DFT results

Compound  Space group  System  expt.  Method  Remark  Result
Ge4 Ni4 Sr3  Immm, no. 71  -  -  r2SCAN  -  width of hyperbolic range 0.00 eV; mean interband ε2 from 800 to 2500 nm 30
MnSbSe2Br  Pnma  (001) surface, 12.7 Å film  -  HSE06  not the ground state  surface ionization energy 5.5 eV
Cu8 Ni4 Sr1  I4/mmm, no. 139  -  -  r2SCAN  -  nearest neighbours (Ni–Ni) 2.37 Å; nearest neighbours (Ni–Cu) 2.42 Å; nearest neighbours (Cu–Cu) 2.46 Å; nearest neighbours (Sr–Cu) 2.98 Å
Hf1 La1 N2  R-3m, no. 166  -  -  r2SCAN  -  volume 14 Å³/atom
YAu4Bi  F-43m  -  -  r2SCAN  -  electrons per atom (filled shells, Y 4d) 1.9; band centre from the Fermi level (filled shells, Y 4d) -3.47 eV; electrons per atom (filled shells, Au 5d) 9.7; band centre from the Fermi level (filled shells, Au 5d) -4.79 eV; electrons per atom (filled shells, Bi 6s) 1.9; band centre from the Fermi level (filled shells, Bi 6s) -10.91 eV
Ba4Mo2ReO12  R-3m  -  -  r2SCAN+U  -  formation energy -2.6 eV/atom
K2CoCl2F2  C2/m  -  -  r2SCAN+U  -  Curie Weiss temperature 7.3 K
La3 O7 Pu1  Cmcm, no. 63  -  -  r2SCAN shifted to the HSE06 gap  -  refractive index at long wavelengths 2.03; electronic permittivity 4.13; refractive index at 589 nm 2.08; birefringence at long wavelengths 0.052; birefringence at 589 nm 0.049; Abbe number 28
Ba2AgAu  P21/m  -  -  r2SCAN  metallic, and in good metals electrons carry most of the heat  bulk over shear modulus 2.28; longitudinal sound speed 2.55 km/s; transverse sound speed 1.34 km/s; mean sound speed 1.50 km/s; Debye temperature 137 K; minimum lattice thermal conductivity 0.27 W/(m K)
antiperovskite Ca3BiN  Pm-3m  -  -  HSE06  -  theoretical band gap 1.1 eV
La3 N6 V2  I4/mmm, no. 139  dilute Fe impurity  -  r2SCAN  it replaces V  heat of solution at saturation 0.45 eV; change of volume 1.7 Å³ per solute atom; solute moment 3.2 μB
rocksalt HfC  -  -  formation enthalpy = -225.9 kJ/mol (cubic, 298 K)  PBE0  -  formation energy -1.0 eV/atom
Ge2 P3 Sb1 Zn2  C2, no. 5  -  -  PBEsol  -  volume 22 Å³/atom
Ni2 P2 S3 Se3  P1, no. 1  -  -  r2SCAN+rVV10  without LO-TO splitting  highest zone-center phonon 551 cm-1
Zr6P5  C2/m  -  -  r2SCAN  -  permittivity at 633 nm (ε1) -5.0; permittivity at 633 nm (ε2) 19
O4 Sn1 Ti1  I4_1md, no. 109  tin monovacancy (V_Sn)  -  HSE06  further charges may be stable  transition level above valence band (+1/-4) 1.36 eV; transition level below conduction band (+1/-4) 2.08 eV
Ni9 O10 Zn1  P-1, no. 2  -  -  r2SCAN+U  -  field gradient Vzz (Zn) -0.154 ×10²¹ V/m²; field gradient's asymmetry (Zn) 0.39; quadrupole coupling size (Zn) 0.453 MHz; highest NQR line (Zn) 0.132 MHz
C6H4AgN3O3  P21/c  -  -  r2SCAN+rVV10  -  electron effective mass 12.00 m_e
monoclinic CuO  C2/c, no. 15  -  formation enthalpy = -37.1 kcal/mol, or -0.804 eV/atom (298 K)  LAK  -  formation energy -0.9 eV/atom
B2 Rh5 Sc2 V1  P4/mbm, no. 127  -  -  r2SCAN  -  elastic constant (C11) 334 GPa; elastic constant (C12) 141 GPa; elastic constant (C13) 157 GPa; elastic constant (C33) 329 GPa; elastic constant (C44) 94.9 GPa; elastic constant (C66) 111 GPa
Ba1 Ca1 Ga1 Ir1  R3m, no. 160  -  -  PBEsol  -  resistivity times mean free path, ρλ (in the basal plane) 31.93 10⁻¹⁶ Ω m²; resistivity times mean free path, ρλ (along c) 37.25 10⁻¹⁶ Ω m²; Poisson's ratio (Hill average) 0.359; longitudinal speed of sound in a polycrystal 2.519 km/s; transverse speed of sound in a polycrystal 1.180 km/s; elastic Debye temperature 125.5 K
F1 Ge4 Na5 O16 Pr4  I-4, no. 82  temperature: 300 K  -  r2SCAN  -  cubic forces at classical thermal displacements percent of harmonic 17; four phonon percent of heat carrying phonons scattering 15; tunnelling percent of conductivity 40
F6 O2 P1 Sb1  P-1, no. 2  -  -  r2SCAN+rVV10  -  nearest neighbours (P–O) 1.50 Å; nearest neighbours (P–F) 1.51 Å; nearest neighbours (Sb–F) 1.86 Å
Cr3 Ga4  C2/m, no. 12  -  -  r2SCAN  -  theoretical band gap 0.0 eV